Simulation summary

Cu3B7O13Br in F-43c by HSE => high-frequency relative permittivity 3.43, optical index n 1.85, linear birefringence 0.000, sub-gap reflectivity R 0.089, electronic polarizability 22.8 Å³ per formula unit
BaMg6Tl2 in P4/mmm by r²SCAN => E_form -0.2 eV per atom
RbCmS4 in P4/nbm, tetragonal by r2SCAN+rVV10 => energy above hull (E_hull) 2 meV atom⁻¹, E_coh per atom 4.28 eV per atom, density 5.18 g cm⁻³, net magnetisation 0.00 μB per formula unit, energy of formation including the spin-orbit interaction -1.387 eV per atom
V4ZnC2Sb in P-6m2, hexagonal by r²SCAN => bulk elastic modulus 154 GPa